DFT results

Ba4BiP2 in I-42d by r2SCAN+rVV10 => plasma energy 1.39 eV, rms Fermi velocity ⟨v_F²⟩^(1/2) 1.64 ×10⁵ m/s, ρλ 50.5 ×10⁻¹⁶ Ω m², smallest principal plasma frequency 1.36 eV, ω_p,max 1.40 eV, product of resistivity and electron mean free path along the most favourable axis 49.8 ×10⁻¹⁶ Ω m²
amorphous Si–Te (33 at.% Si and 67 at.% Te) by r2SCAN (remark: a learned potential made the glass) => ε_s 10.6
PrPd₂O₄ in I4₁/a by r2SCAN => B 158 GPa
amorphous Sb–Te (32 at.% Sb and 68 at.% Te) by r2SCAN+rVV10 (remark: a learned potential made the glass; this method failed its lab check; its conductivities tend to be low) => thermal conductivity at 100 K from Allen-Feldman theory 0.162 W/(m·K), thermal conductivity at 150 K from Allen-Feldman theory 0.168 W/(m·K), thermal conductivity at 200 K from Allen-Feldman theory 0.171 W/(m·K), thermal conductivity at 250 K from Allen-Feldman theory 0.172 W/(m·K), thermal conductivity at 400 K from Allen-Feldman theory 0.173 W/(m·K), thermal conductivity at 500 K from Allen-Feldman theory 0.174 W/(m·K)